Calculated properties

| formula | space group | theory | cell volume (hexagonal axes, 42 atoms) [Å³] | volume per atom [Å³] |
|---|---|---|---|---|
| Mg2AlIn3S8 | R-3m | RPBE | 966.1 | 23.00 |